First-principles data

- Ti3SiN2 [P63/mmc], V_Ti^{×} (3-fold site), 48-atom host supercell: r2SCAN mean outward relaxation of the nearest neighbours around the defect 0.055 Å, greatest distance moved by any host atom 0.121 Å